{"formula": "SrNbO₃(100)/Si₃Ge(112) [diamond structure (110)]", "xc": "r2SCAN+rVV10", "shortest interatomic distance across the interface [Å]": 2.54, "interface dipole potential step ΔV [eV]": -1.26}
{"formula": "Fm-3m Au(111) on I-42d ZnCN2(110)", "xc": "r2SCAN+rVV10", "shortest interatomic distance across the interface [Å]": 2.31, "interface dipole potential step ΔV [eV]": -0.50}
{"formula": "BaAu₂O₄(112)/cubic ZnS(110)", "xc": "r2SCAN+rVV10", "shortest interatomic distance across the interface [Å]": 1.90}
{"formula": "Pmmn TaNi3(010) on F-43m AlSb(110)", "xc": "r2SCAN+rVV10", "shortest interatomic distance across the interface [Å]": 2.35, "interface dipole potential step ΔV [eV]": 0.263}
{"formula": "Al(111)/Bi₂Se₃(0001)", "xc": "r2SCAN+rVV10", "shortest interatomic distance across the interface [Å]": 2.75, "interface dipole potential step ΔV [eV]": -0.648}
{"formula": "I4/mmm WSi2(101) on Imma Zn2SnO4(100) [spinel (110)]", "xc": "r2SCAN+rVV10", "shortest interatomic distance across the interface [Å]": 1.63, "interface dipole potential step ΔV [eV]": -1.16}
{"formula": "Ni(100)/NdBO₃(101)", "xc": "r2SCAN+rVV10", "shortest interatomic distance across the interface [Å]": 1.98, "interface dipole potential step ΔV [eV]": 1.93}
{"formula": "BaMoO₃(110)/cubic CdS(110)", "xc": "r2SCAN+rVV10", "shortest interatomic distance across the interface [Å]": 2.46, "interface dipole potential step ΔV [eV]": -0.997}
{"formula": "ZrTe₂(0001)/rhombohedral Al₂O₃(011̄2), coincidence cell 2", "xc": "r2SCAN+rVV10", "shortest interatomic distance across the interface [Å]": 3.04, "interface dipole potential step ΔV [eV]": -0.232}
{"formula": "Pr(0001)/MgMoN₂(0001)", "xc": "r2SCAN+rVV10", "shortest interatomic distance across the interface [Å]": 2.38, "interface dipole potential step ΔV [eV]": 0.22}
{"formula": "P3221 SiO2(10-10) on C2/c BiVO4(010)", "xc": "r2SCAN+rVV10", "shortest interatomic distance across the interface [Å]": 1.64}
{"formula": "Ba₃SnO(100)/Sb₂Se₃(100), coincidence cell 3", "xc": "r2SCAN+rVV10", "shortest interatomic distance across the interface [Å]": 3.11, "interface dipole potential step ΔV [eV]": -2.11}
{"formula": "WSi₂(101)/cubic LaAlO₃(110), coincidence cell 2", "xc": "r2SCAN+rVV10", "shortest interatomic distance across the interface [Å]": 1.70, "interface dipole potential step ΔV [eV]": 2.11}
{"formula": "TiW(110) [bcc (110)]/HfSiO₄(101)", "xc": "r2SCAN+rVV10", "shortest interatomic distance across the interface [Å]": 2.07, "interface dipole potential step ΔV [eV]": 2.33}
{"formula": "CoSn₂(100)/AlGaAs₂(100) [zincblende (110)]", "xc": "r2SCAN+rVV10", "shortest interatomic distance across the interface [Å]": 2.62, "interface dipole potential step ΔV [eV]": -0.373}
{"formula": "I4/mcm Cr5B3(112) on Pnnm Bi2O2S(110)", "xc": "r2SCAN+rVV10", "shortest interatomic distance across the interface [Å]": 1.67, "interface dipole potential step ΔV [eV]": 0.729}
{"formula": "Nb₃B₄(001)/BaSrTi₂O₆(100) [perovskite (110)]", "xc": "r2SCAN+rVV10", "shortest interatomic distance across the interface [Å]": 1.91, "interface dipole potential step ΔV [eV]": 0.59}
{"formula": "Ag(110)/MgMoO₄(110)", "xc": "r2SCAN+rVV10", "shortest interatomic distance across the interface [Å]": 2.46, "interface dipole potential step ΔV [eV]": 0.758}
{"formula": "trigonal SiO₂(101̄0)/ScPO₄(110)", "xc": "r2SCAN+rVV10", "shortest interatomic distance across the interface [Å]": 1.68}
{"formula": "Al(111)/Cu₂ZnGeS₄(103)", "xc": "r2SCAN+rVV10", "shortest interatomic distance across the interface [Å]": 2.27, "interface dipole potential step ΔV [eV]": -0.92}
{"formula": "Fm-3m Th(100) on Fd-3m C(100)", "xc": "r2SCAN+rVV10", "shortest interatomic distance across the interface [Å]": 2.50, "interface dipole potential step ΔV [eV]": -1.63}
{"formula": "Pm-3m SrMg(100) on P63/mmc YCuO2(11-20)", "xc": "r2SCAN+rVV10", "shortest interatomic distance across the interface [Å]": 2.05, "interface dipole potential step ΔV [eV]": 1.32}
{"formula": "Rh₂P(111)/GeSe(100)", "xc": "r2SCAN+rVV10", "shortest interatomic distance across the interface [Å]": 2.43, "interface dipole potential step ΔV [eV]": 0.32}
{"formula": "V₂AlC(0001)/As₂Se₃(010)", "xc": "r2SCAN+rVV10", "shortest interatomic distance across the interface [Å]": 2.33, "interface dipole potential step ΔV [eV]": -0.24}
{"formula": "Pm-3m TmTl(100) on I-42d CuInS2(110)", "xc": "r2SCAN+rVV10", "shortest interatomic distance across the interface [Å]": 2.50, "interface dipole potential step ΔV [eV]": -1.28}
{"formula": "Na(110)/Nb₃Si₂(110)", "xc": "r2SCAN+rVV10", "shortest interatomic distance across the interface [Å]": 3.04, "ΔΦ (Na relative to Nb₃Si₂) [eV]": -1.59}
{"formula": "Pt(111)/InSe(0001) (P6̄m2)", "xc": "r2SCAN+rVV10", "shortest interatomic distance across the interface [Å]": 2.54, "interface dipole potential step ΔV [eV]": 1.08}
{"formula": "trigonal SiO₂(101̄0)/ZnF₂(101)", "xc": "r2SCAN+rVV10", "shortest interatomic distance across the interface [Å]": 1.63}
{"formula": "Fm-3m Ca(110) on F-43m SiGe(110)", "xc": "r2SCAN+rVV10", "shortest interatomic distance across the interface [Å]": 2.88, "interface dipole potential step ΔV [eV]": -1.76}
{"formula": "AlB2-type YSi₂(101̄0)/BaO(100)", "xc": "r2SCAN+rVV10", "shortest interatomic distance across the interface [Å]": 1.84, "interface dipole potential step ΔV [eV]": 3.64}
{"formula": "LaGa₂(0001)/ZrSe₂(0001)", "xc": "r2SCAN+rVV10", "shortest interatomic distance across the interface [Å]": 2.83, "interface dipole potential step ΔV [eV]": -1.95}
{"formula": "ZrB₂(101̄1)/MgF₂(110)", "xc": "r2SCAN+rVV10", "shortest interatomic distance across the interface [Å]": 2.27, "interface dipole potential step ΔV [eV]": -0.10}